Simulation summary

compound, symmetry, system, method, remark, result
SnPdAg2, "F-43m, no. 216", -, r²SCAN, -, Ag-4d N(EF) per eV per Ag atom 0.056; Pd-4d N(EF) per eV per Pd atom 0.27; Sn-5s N(EF) per eV per Sn atom 0.11; Sn-5p N(EF) per eV per Sn atom 0.52
FePt5Zn4, P4/mmm, "(110) surface, 4.0 Å film", HSE06, -, calculated energy gap 0.00 eV
In4AlP3Sb2, I-4m2, "(100) surface, 4.3 Å film", AM05, -, VBM depth below vacuum 4.58 eV
C10H12S4, "P-1, no. 2", -, r²SCAN, -, band gap Eg neglecting spin-orbit coupling (r2SCAN) 2.15 eV
NbSb, "P213, no. 198", -, PBEsol, -, electronic density of states near the Fermi level (within about 0.2 eV) 0.798 states/eV per atom; Voigt–Reuss–Hill shear modulus 81.09 GPa; aggregate Young's modulus Y (VRH) 206.1 GPa; elastic stiffness constant C11 265.9 GPa; elastic stiffness constant C12 91.64 GPa; elastic stiffness constant C44 77.30 GPa
silicon-I, -, substitutional barium, r2SCAN with HSE06 band edges, -, (2+/+) level relative to the valence band maximum 0.03 eV; (2+/+) level's depth below the conduction band minimum 1.11 eV
Zn12Dy, "I4/mmm, no. 139", -, r²SCAN, -, density of electronic states at εF 0.18 per eV per atom
Fe2SiO4 (iron orthosilicate), "Pnma, no. 62", -, PBEsol, -, calculated energy gap 0.00 eV
W2TlKO8, "C2/c, no. 15", -, r²SCAN, -, electric field gradient Vzz at W 20.1 ×10²¹ V/m²; ηQ(W) 0.76
AuIn3Sb4, "I-42m, no. 121", -, rev-vdW-DF2, -, calculated energy gap 0.00 eV
Al6NiCoRh4, "C2/m, no. 12", -, r²SCAN, -, electronic density of states near the Fermi level (within about 0.4 eV) 0.427 states/eV per atom; Voigt–Reuss–Hill shear modulus 86.54 GPa; aggregate Young's modulus Y (VRH) 227.4 GPa; isotropic Poisson ratio (VRH) 0.314; isotropic aggregate VP 6.507 km/s; transverse elastic wave velocity in the polycrystal 3.391 km/s
Au2PtBa6S, "R3, no. 146", -, HSE06, -, calculated energy gap 0.00 eV
Ir2OS3, Cm, -, r2SCAN+rVV10, the magnetic order is undecided, largest local moment 0.34 μ_B; saturation magnetisation μ_0M_s 0.02 T; energy advantage of parallel spin alignment over the best alternative arrangement -1 meV per magnetic atom
Cs2SrFeBr6, C2/m, -, r2SCAN+U+rVV10, -, average volume per atom 35.6 Å^3/atom
lead chloride (100) on top of indium phosphide (110), -, -, r2SCAN+rVV10 with HSE06 band edges, -, barrier height for holes going from PbCl2 to InP -1.96 eV; barrier height for electrons going from InP to PbCl2 0.913 eV
orthorhombic ZnGeN2, Pna21, interstitial N, r2SCAN with HSE06 band edges, -, (2+/+) level relative to the valence band maximum 0.94 eV; (2+/+) level's depth below the conduction band minimum 2.31 eV; (+/0) level relative to the valence band maximum 1.64 eV; (+/0) level's depth below the conduction band minimum 1.61 eV; (0/−) level relative to the valence band maximum 2.73 eV; (0/−) level's depth below the conduction band minimum 0.52 eV